Simulation summary

Ti3Ir4Al8 (No. 225)
functional: r2SCAN meta-GGA
d ln M/d ln V: 8.74
bulk modulus: 176 GPa